Computed values

At the r²SCAN level, orthorhombic BaAg (Pnma) shows a formation energy of -0.3 eV/atom.
According to r²SCAN, tetragonal SrHfPt2Al (I-4m2) has a formation energy of -1.0 eV/atom.
According to r²SCAN, half-Heusler YPdBi (F-43m) has a formation energy of -1.1 eV/atom.
According to SevenNet-0 (machine-learned potential), tetragonal Ir2ZnSi (P4/mmm) has a formation energy of -0.5 eV/atom.
At the r²SCAN level, CaMg5Pd6 (P2/m) shows a formation energy of -0.7 eV/atom.
At the vdW-DF3-opt2 level, rhombohedral BiAsTeSe2 (R3m) shows a formation energy of -0.2 eV/atom.
At the r2SCAN+rVV10 level, orthorhombic Ba3Al2P4 (Pnma) shows a formation energy of -1.2 eV/atom.
At the r2SCAN+U level, LiCoBr2F (C2/m) shows a formation energy of -1.7 eV/atom.
In experiments on SnWO4 (phase not stated), the formation enthalpy is -1163 kJ/mol, or -2.009 eV/atom (298 K). At the r2SCANh level, orthorhombic SnWO4 (tin tungstate) (Ama2) shows a formation energy of -1.9 eV/atom.
At the vdW-DF-cx level, Pb5BiTe6 (P-3m1) shows a formation energy of -0.3 eV/atom.
At the r²SCAN level, tetragonal Ca5PdAu4 (P4/mmm) shows a formation energy of -0.8 eV/atom.
At the r2SCAN+SOC level, Ag2Cd2InGa (Pm) (remark: doubtful: it includes the strain energy of another functional's geometry) shows a formation energy of 0.0 eV/atom.
According to r²SCAN, Pd4SnGe3 (Pm) has a formation energy of -0.4 eV/atom.
At the r2SCAN+rVV10 level, monoclinic C12H13Br2OP (Cc) shows a formation energy of -0.1 eV/atom.
At the r2SCAN+rVV10 level, monoclinic C18H4N2O4 (P21/c) shows a formation energy of 0.0 eV/atom.
According to AM05, tetragonal CaZnGa3 (I-4m2) has a formation energy of -0.4 eV/atom.
According to r²SCAN, tetragonal Sc4Mg3Pt (P4/mmm) has a formation energy of -0.4 eV/atom.
According to r²SCAN, La6MgNi2 (Immm) has a formation energy of -0.2 eV/atom.
According to r²SCAN, monoclinic Sc6As5S (C2/m) has a formation energy of -1.7 eV/atom.
According to AM05, tetragonal Mn4FePtCo4 (P4mm) (remark: doubtful: it includes the strain energy of another functional's geometry) has a formation energy of 0.1 eV/atom.
At the r²SCAN level, tetragonal Sc5Ir4Au (P4/mmm) shows a formation energy of -1.1 eV/atom.
At the r2SCAN+U+rVV10 level, monoclinic Ni5CoBr12 (C2/m) shows a formation energy of -0.7 eV/atom.
At the rMS-RPBEl level, trigonal SrMg5Bi4 (P-3m1) shows a formation energy of -0.4 eV/atom.
At the r²SCAN level, trigonal Nb10Ge7 (P-3m1) shows a formation energy of -0.5 eV/atom.